We ran r2SCAN on Ti3CoOsCu (P3m1) and found that its max. atomic moment is 1.52 μ_B, its magnetization is 0.08 T, its absolute value of the spin polarization at EF is 42 % and its FM stabilisation energy against the most favourable competing order is 15 meV per magnetic atom.
When Li4CuNi3O8 (C2/m) is calculated with r²SCAN+U, the max. atomic moment is 0.97 μ_B, the magnetization is 0.09 T and the FM stabilisation energy against the most favourable competing order is -3 meV per magnetic atom.